Computed values

Formula	Space group	Functional	Result
O4 Pb3 Zn1	#107	optB88-vdW	unit-cell volume 314.2 Å³; number of formula units Z 2
spinel Na2WO4	-	optB88-vdW	unit-cell volume (Z = 8) 768.9 Å³